compound  symmetry  functional  NLO coefficient d$_{powder}$ [pm/V]  max. d$_{SHG}$ (all polarizations parallel) [pm/V]  Miller's ratio [pm/V]
Cu2SiSe3  Cmc21  r²SCAN  33.3  64.3  0.052